Computed values

CaIrB [Cmce] was studied in r²SCAN, where its bulk resistivity times mean free path along the axis where the product is largest equals 94.0 ×10⁻¹⁶ Ω m².

triclinic Au1 Br12 La7 [No. 2] was studied in r2SCAN+rVV10, where its energy above hull (E_hull) equals 43 meV/atom, its cohesive energy (E_coh) equals 4.47 eV/atom, its calculated density equals 5.09 g/cc and its heat of formation with spin-orbit effects included equals -1.918 eV/atom.

tetragonal Cu1 Mg5 [No. 123] was studied in r²SCAN, where its average Bader charge of Mg equals 0.46 e and its average Bader charge of Cu equals -2.29 e.

Within MACE-MPA-0 (machine-learned potential), cubic Cu1 Pd1 Pt1 V1 [No. 216] is found to have a c11 of 110.1 GPa, a c12 of 193.8 GPa and a c44 of 86.49 GPa.

Within r2SCAN+rVV10, orthorhombic La2 Ni1 S5 Zn1 [No. 46] is found to have a theoretical direct gap Eg^dir of 0.55 eV.

triclinic C9H9N3O6RbS2V [No. 2] was studied in r2SCAN+rVV10, where its elastic stiffness C24 equals -4.5 GPa, its elastic stiffness C25 equals -1.6 GPa, its elastic stiffness C26 equals 3.5 GPa, its elastic stiffness C34 equals -6.3 GPa, its elastic stiffness C35 equals 1.8 GPa and its elastic stiffness C36 equals 1.4 GPa.

tetragonal La1 Sr2 Zn1 [No. 99] was studied in r²SCAN, where its formation energy per atom equals -0.11 eV/atom.

Within vdW-DF2, tetragonal Sn2 Zr1 [No. 140] is found to have a lowest q = 0 optical phonon frequency ν_opt (minus sign if imaginary) of 48.97 cm-1.

βII-lithium iron silicate was studied in r2SCAN, with HSE06's ε∞, where its maximum piezoelectric voltage constant g33 equals 138.5 mV m/N, its maximum electromechanical coupling coefficient k_t² equals 12.1 %, its max. thickness-shear k² equals 13.4 % and its highest thin-film figure of merit for energy harvesting (e31,f²/ε) equals 14.4 GPa.

monoclinic Ba1 In2 O10 Si3 [No. 11] (for T = 300 K) was studied in r²SCAN, where its median MFP of heat-carrying phonons equals 42 nm, its median speed of heat-carrying phonons equals 2.8 km/s and its κ-weighted median phonon relaxation time equals 13 ps.

Ti3ZnC2 [P63/mmc] was studied in r²SCAN, where its r2SCAN λ⟨ω²⟩ with spin-orbit correction where applied equals 379 meV² and its logarithmic average phonon frequency ω_log equals 17.7 meV.

Within r²SCAN, InGa2P2Sb [Imm2] (-2.25% uniaxial strain along [010]) is found to have a lowest q = 0 optical phonon frequency ν_opt (minus sign if imaginary) of 49.05 cm-1.

As measured, Al2 O7 Si2 (metakaolinite) has a formation enthalpy of -792.7 kcal/mol (298 K). monoclinic Al2 O7 Si2 [No. 15] was studied in HSE, where its formation energy per atom equals -3.02 eV/atom.

Within HSE06 + SOC, electrons in triclinic I2 Pd1 Te1 [No. 2] is found to have a maximum power factor divided by relaxation time at 300 K of 9.0 ×10¹⁰ W/(m K² s), a maximum power factor divided by relaxation time at 600 K of 26 ×10¹⁰ W/(m K² s) and a maximum power factor divided by relaxation time at 900 K of 44 ×10¹⁰ W/(m K² s).

orthorhombic Bi1 La3 Sb3 Y1 [No. 38] was studied in LAK, where its DOS within ~0.2 eV of EF equals 0.093 states/eV per atom.

tetragonal Ag2 Al1 Sn1 Te4 [No. 82] was studied in r2SCAN+rVV10, where its inverse volume compressibility equals 43.6 GPa.

R-3m NaYS2(10-14) on F-43m SiGe(110) was studied in r2SCAN+rVV10, where its ideal work of separation equals 0.69 J/m^2, its closest atomic contact across the interface equals 2.32 Å and its interface dipole equals -1.91 eV.

Within r2SCAN+rVV10, monoclinic K3 S6 Tm1 Y2 [No. 12] is found to have a cell volume per atom of 25.2 A^3/atom.

Within TM, orthorhombic Ga2 Ir1 La1 [No. 63] is found to have a theoretical VBM–CBM gap of 0.00 eV.

tetragonal Ag2 Mg2 Sn1 [No. 127] was studied in r²SCAN, where its PDOS(EF) of silver 4d orbitals per eV per atom of Ag equals 0.029, its PDOS(EF) of tin 5s orbitals per eV per atom of Sn equals 0.072 and its PDOS(EF) of tin 5p orbitals per eV per atom of Sn equals 0.39.

monoclinic Be1 Mg1 S6 Zn4 [No. 8] (uniaxial strain ∥ [100]: -2%) was studied in evGW0@r2SCAN, where its theoretical VBM–CBM gap equals 4.39 eV.

Within r2SCAN+rVV10, trigonal Co1 Ga2 Te6 V1 [No. 156] (remark: the magnetic order is undecided) is found to have a largest site-resolved magnetic moment of 2.36 μB, a magnetisation μ0M of 0.04 T and a magnitude of the spin polarisation P at the Fermi energy of 34 %.

K2Cr2SnO6 [C2/m] was studied in HSE, where its theoretical VBM–CBM gap equals 4.78 eV.

monoclinic Bi3 Li2 S6 Tl1 [No. 12] was studied in r²SCAN, where its average Bader charge of Li equals 0.91 e, its average Bader charge of Tl equals 0.60 e, its average Bader charge of Bi equals 1.34 e and its average Bader charge of S equals -1.07 e.

Within r2SCAN+U, rhombohedral Ga1 O8 V3 Zn2 [No. 148] (for T = 600 K) is found to have an a-axis lattice thermal conductivity of 10 W/(m K), a lattice thermal conductivity along the b axis of 10 W/(m K) and a phonon thermal conductivity parallel to c of 11 W/(m K).

Within r2SCAN+rVV10 and HSE06, triclinic C22H22MnN8O6S2 [No. 2] is found to have a clamped-ion dielectric permittivity ε(∞) of 2.63, a refraction index of 1.62, a birefringence Δn of 0.122, a R (below Eg) of 0.056, an electronic polarisability of 53.1 Å³ per formula unit and a largest ωLO among the polar modes of 3351 cm-1.

Within r2SCAN+U, orthorhombic Cl6 Cs2 Np1 Tl1 [No. 59] is found to have a cell volume per atom of 39.5 A^3/atom.

Within r2SCAN+rVV10, rhombohedral Ca1 I6 Pu1 [No. 148] is found to have an energy above hull (E_hull) of 58 meV/atom, a cohesive energy (E_coh) of 3.17 eV/atom, a calculated density of 5.21 g/cc and a heat of formation with spin-orbit effects included of -1.343 eV/atom.

orthorhombic As1 B2 P1 [No. 26] (-1.2% (001) biaxial strain) was studied in GGA-PBEsol, where its lowest q = 0 optical phonon frequency ν_opt (minus sign if imaginary) equals 137.5 cm-1.

Within r²SCAN, Ca3AgAl3Sn2 [P-62m] is found to have a mean Bader atomic volume of calcium of 14.4 Å³, a mean Bader atomic volume of silver of 30.2 Å³, a mean Bader atomic volume of aluminum of 19.3 Å³ and a mean Bader atomic volume of tin of 39.5 Å³.

TiTaCr [Imma] was studied in r²SCAN, where its cell volume per atom equals 16.3 A^3/atom.

trigonal Cl6 Mn1 Rb1 Rh1 [No. 149] was studied in r2SCAN+U+rVV10, where its electron effective mass in the ab plane equals 9.9 m_0 and its me* along c equals 7.9 m_0.